Computed values

Ca2Zn2GeSn in No. 187; HSE (remark: without LO-TO splitting); highest phonon wavenumber at q = 0 (without LO–TO splitting): 231 cm^-1